Simulation summary

YMg2Pd2 (I4/mmm) by DFT (r2SCAN) → Y 4d PDOS at E_F (states/eV/Y atom) 0.79, Pd 4d PDOS at E_F (states/eV/Pd atom) 0.12
TaCoAs (Pnma) by DFT (r2SCAN) → Ta 5d PDOS at E_F (states/eV/Ta atom) 0.54, Co 3d PDOS at E_F (states/eV/Co atom) 0.53, As 4s PDOS at E_F (states/eV/As atom) 0.009, As 4p PDOS at E_F (states/eV/As atom) 0.068
LaCo2SiP (I4mm) by DFT (r2SCAN) → La 5d PDOS at E_F (states/eV/La atom) 0.55, La 4f PDOS at E_F (states/eV/La atom) 0.079, Co 3d PDOS at E_F (states/eV/Co atom) 0.59, Si 3p PDOS at E_F (states/eV/Si atom) 0.25, P 3p PDOS at E_F (states/eV/P atom) 0.16
RuRh4Pd (P4/mmm) by DFT (r2SCAN) → Ru 4d PDOS at E_F (states/eV/Ru atom) 1.00, Rh 4d PDOS at E_F (states/eV/Rh atom) 1.40, Pd 4d PDOS at E_F (states/eV/Pd atom) 1.07
ThSe (Pm-3m) by DFT (r2SCAN) → Th 6d PDOS at E_F (states/eV/Th atom) 0.45, Th 5f PDOS at E_F (states/eV/Th atom) 0.27, Se 4p PDOS at E_F (states/eV/Se atom) 0.015
CaRh2GaP (I4mm) by DFT (r2SCAN) → Ca 3d PDOS at E_F (states/eV/Ca atom) 0.18, Rh 4d PDOS at E_F (states/eV/Rh atom) 0.28, Ga 4s PDOS at E_F (states/eV/Ga atom) 0.046, Ga 4p PDOS at E_F (states/eV/Ga atom) 0.17, P 3p PDOS at E_F (states/eV/P atom) 0.22
Cu3Se2Cl (Cc) by DFT (r2SCAN) → Cu 3d PDOS at E_F (states/eV/Cu atom) 0.53, Se 4p PDOS at E_F (states/eV/Se atom) 0.95, Cl 3p PDOS at E_F (states/eV/Cl atom) 0.15
TiNb15 (Pm-3m) by DFT (r2SCAN) → Ti 3d PDOS at E_F (states/eV/Ti atom) 1.90, Nb 4d PDOS at E_F (states/eV/Nb atom) 1.18